When Mo6Fe6C [Fd-3m] is calculated with r²SCAN, the avg. Bader charge (Mo) is 0.44 e, the avg. Bader charge (Fe) is -0.18 e and the avg. Bader charge (C) is -1.58 e.